First-principles data

Crystal & Symmetry & Functional & Result \\
\hline
NiAu3Bi8 & R-3 & r2SCAN+rVV10 & energy above hull 9 meV/atom; cohesive energy 3.05 eV/atom; states at Fermi level 0.53 per eV per atom; unenhanced Sommerfeld coefficient 14.9 mJ/(mol K²); density 12.14 g/cm³; formation energy with spin-orbit coupling 0.032 eV/atom \\
monoclinic Sc$_6$PS$_3$ & P2$_1$/m & r²SCAN & energy above hull 46 meV/atom; cohesive energy 5.23 eV/atom; states at Fermi level 0.57 per eV per atom; unenhanced Sommerfeld coefficient 13.5 mJ/(mol K²); density 3.42 g/cm³ \\
Zr2FeGe2 & P4/mbm & r²SCAN & energy above hull 70 meV/atom; cohesive energy 5.41 eV/atom; states at Fermi level 0.32 per eV per atom; unenhanced Sommerfeld coefficient 3.75 mJ/(mol K²); density 7.31 g/cm³ \\
tetragonal intermetallic Rh$_2$NbIn & P4/mmm & r²SCAN & energy above hull 28 meV/atom; cohesive energy 5.42 eV/atom; states at Fermi level 0.58 per eV per atom; unenhanced Sommerfeld coefficient 5.44 mJ/(mol K²); density 10.67 g/cm³ \\
monoclinic intermetallic Ti$_8$SnBi$_2$ & C2/m & r²SCAN & energy above hull 47 meV/atom; cohesive energy 4.33 eV/atom; states at Fermi level 0.56 per eV per atom; unenhanced Sommerfeld coefficient 14.5 mJ/(mol K²); density 7.33 g/cm³; formation energy with spin-orbit coupling -0.193 eV/atom \\
Pd5ZnIn2 & Pbam & r²SCAN & energy above hull 0.0 meV/atom; cohesive energy 3.92 eV/atom; states at Fermi level 0.22 per eV per atom; unenhanced Sommerfeld coefficient 4.24 mJ/(mol K²); density 10.84 g/cm³ \\
HfTi3Zn4 & P4/mmm & r²SCAN & energy above hull 31 meV/atom; cohesive energy 3.52 eV/atom; states at Fermi level 0.22 per eV per atom; unenhanced Sommerfeld coefficient 4.08 mJ/(mol K²); density 7.66 g/cm³; formation energy with spin-orbit coupling -0.228 eV/atom \\
hexagonal magnesium ruthenium silicide Mg$_2$RuSi & P6$_3$/mmc & r²SCAN & energy above hull 45 meV/atom; cohesive energy 3.94 eV/atom; states at Fermi level 0.60 per eV per atom; unenhanced Sommerfeld coefficient 5.68 mJ/(mol K²); density 4.38 g/cm³ \\
orthorhombic intermetallic Hf$_2$Fe$_2$Al & Cmmm & r²SCAN & energy above hull 190 meV/atom; cohesive energy 5.29 eV/atom; states at Fermi level 0.57 per eV per atom; unenhanced Sommerfeld coefficient 6.70 mJ/(mol K²); density 9.95 g/cm³; formation energy with spin-orbit coupling -0.162 eV/atom \\
orthorhombic platinum germanide Pt$_3$Ge & Cmcm & r²SCAN & energy above hull 78 meV/atom; cohesive energy 5.47 eV/atom; states at Fermi level 0.43 per eV per atom; unenhanced Sommerfeld coefficient 4.04 mJ/(mol K²); density 17.28 g/cm³; formation energy with spin-orbit coupling -0.202 eV/atom \\
monoclinic La$_4$As$_2$PTe & P2/m & r2SCAN+rVV10 & energy above hull 26 meV/atom; cohesive energy 5.49 eV/atom; states at Fermi level 0.27 per eV per atom; unenhanced Sommerfeld coefficient 5.04 mJ/(mol K²); density 5.98 g/cm³; formation energy with spin-orbit coupling -1.859 eV/atom \\
Ti6O7 & P-1 & r2SCAN+U & energy above hull 48 meV/atom; states at Fermi level 0.21 per eV per atom; unenhanced Sommerfeld coefficient 6.4 mJ/(mol K²); density 4.65 g/cm³ \\
tetragonal chromium americium oxide CrAm$_2$O$_4$ & I4/mmm & r2SCAN+U & energy above hull 27 meV/atom; states at Fermi level 0.14 per eV per atom; unenhanced Sommerfeld coefficient 2.31 mJ/(mol K²); density 11.05 g/cm³; formation energy with spin-orbit coupling -2.921 eV/atom \\
tetragonal intermetallic VNi$_6$Al & P4/mmm & r²SCAN & energy above hull 0.0 meV/atom; cohesive energy 4.87 eV/atom; states at Fermi level 0.15 per eV per atom; unenhanced Sommerfeld coefficient 2.80 mJ/(mol K²); density 8.21 g/cm³ \\
MgRuIn4 & I4/mcm & r²SCAN & energy above hull 83 meV/atom; cohesive energy 3.06 eV/atom; states at Fermi level 0.58 per eV per atom; unenhanced Sommerfeld coefficient 8.22 mJ/(mol K²); density 7.46 g/cm³ \\
orthorhombic intermetallic HfTi$_2$Ga & Cmcm & r²SCAN & energy above hull 40 meV/atom; cohesive energy 4.98 eV/atom; states at Fermi level 0.91 per eV per atom; unenhanced Sommerfeld coefficient 8.56 mJ/(mol K²); density 7.93 g/cm³; formation energy with spin-orbit coupling -0.334 eV/atom \\
hexagonal intermetallic MgZrCu$_2$ & P6$_3$/mmc & r²SCAN & energy above hull 35 meV/atom; cohesive energy 3.94 eV/atom; states at Fermi level 0.52 per eV per atom; unenhanced Sommerfeld coefficient 4.92 mJ/(mol K²); density 6.15 g/cm³ \\
orthorhombic tantalum niobium boride TaNbB & Cmcm & r²SCAN & energy above hull 34 meV/atom; cohesive energy 7.44 eV/atom; states at Fermi level 0.50 per eV per atom; unenhanced Sommerfeld coefficient 3.54 mJ/(mol K²); density 11.52 g/cm³; formation energy with spin-orbit coupling -0.579 eV/atom \\
CaAu2Ga & R-3m & r²SCAN & energy above hull 91 meV/atom; cohesive energy 3.53 eV/atom; states at Fermi level 0.39 per eV per atom; unenhanced Sommerfeld coefficient 3.68 mJ/(mol K²); density 9.74 g/cm³; formation energy with spin-orbit coupling -0.602 eV/atom \\
orthorhombic intermetallic VRh$_2$Zn & Pmmm & r²SCAN & energy above hull 6 meV/atom; cohesive energy 4.76 eV/atom; states at Fermi level 0.45 per eV per atom; unenhanced Sommerfeld coefficient 4.20 mJ/(mol K²); density 9.95 g/cm³ \\
rhombohedral intermetallic Sc$_2$Ni$_{17}$ & R$\bar{3}$m & r²SCAN & energy above hull 35 meV/atom; cohesive energy 4.72 eV/atom; states at Fermi level 1.09 per eV per atom; unenhanced Sommerfeld coefficient 48.6 mJ/(mol K²); density 8.07 g/cm³ \\
Ba2CoIr3O12 & C2/m & r2SCAN+U & energy above hull 70 meV/atom; states at Fermi level 0.45 per eV per atom; unenhanced Sommerfeld coefficient 18.9 mJ/(mol K²); density 7.60 g/cm³; formation energy with spin-orbit coupling -1.466 eV/atom \\
tetragonal calcium gallium germanide Ca$_2$GaGe$_2$ & P4/mbm & r²SCAN & energy above hull 108 meV/atom; cohesive energy 3.52 eV/atom; states at Fermi level 0.39 per eV per atom; unenhanced Sommerfeld coefficient 4.60 mJ/(mol K²); density 4.36 g/cm³ \\
monoclinic intermetallic Au$_6$Zn$_2$Al & C2/m & r²SCAN & energy above hull 22 meV/atom; cohesive energy 3.21 eV/atom; states at Fermi level 0.19 per eV per atom; unenhanced Sommerfeld coefficient 4.14 mJ/(mol K²); density 15.04 g/cm³; formation energy with spin-orbit coupling -0.217 eV/atom \\
rhombohedral titanium vanadium carbide TiV$_2$C$_2$ & R$\bar{3}$m & r²SCAN & energy above hull 8 meV/atom; cohesive energy 6.59 eV/atom; states at Fermi level 0.29 per eV per atom; unenhanced Sommerfeld coefficient 3.45 mJ/(mol K²); density 5.46 g/cm³ \\
HfCrB2 & Amm2 & r²SCAN & energy above hull 227 meV/atom; cohesive energy 6.13 eV/atom; states at Fermi level 0.07 per eV per atom; unenhanced Sommerfeld coefficient 0.68 mJ/(mol K²); density 9.97 g/cm³; formation energy with spin-orbit coupling -0.579 eV/atom \\
rhombohedral copper zinc fluoride Cu$_3$ZnF$_7$ & R3m & r²SCAN & energy above hull 159 meV/atom; cohesive energy 3.55 eV/atom; states at Fermi level 0.38 per eV per atom; unenhanced Sommerfeld coefficient 9.9 mJ/(mol K²); density 4.22 g/cm³ \\
tetragonal intermetallic Ti$_2$ReHg & P4/mmm & r²SCAN & energy above hull 0.0 meV/atom; cohesive energy 4.67 eV/atom; states at Fermi level 0.67 per eV per atom; unenhanced Sommerfeld coefficient 6.36 mJ/(mol K²); density 11.99 g/cm³; formation energy with spin-orbit coupling -0.346 eV/atom \\
monoclinic intermetallic Sr$_3$Ag$_4$Ga$_2$ & C2/m & r²SCAN & energy above hull 63 meV/atom; cohesive energy 2.83 eV/atom; states at Fermi level 0.56 per eV per atom; unenhanced Sommerfeld coefficient 11.79 mJ/(mol K²); density 6.00 g/cm³ \\
SrRh2Sn2 & I4/mmm & r²SCAN & energy above hull 7 meV/atom; cohesive energy 4.51 eV/atom; states at Fermi level 0.33 per eV per atom; unenhanced Sommerfeld coefficient 3.90 mJ/(mol K²); density 7.77 g/cm³; formation energy with spin-orbit coupling -0.670 eV/atom \\
NbVMoRu & F-43m & r²SCAN & energy above hull 39 meV/atom; cohesive energy 6.02 eV/atom; states at Fermi level 0.38 per eV per atom; unenhanced Sommerfeld coefficient 3.60 mJ/(mol K²); density 9.44 g/cm³ \\
Co5RhPt6 & Immm & r²SCAN & energy above hull 0.0 meV/atom; cohesive energy 5.39 eV/atom; states at Fermi level 0.50 per eV per atom; unenhanced Sommerfeld coefficient 14.3 mJ/(mol K²); density 15.85 g/cm³; formation energy with spin-orbit coupling -0.118 eV/atom \\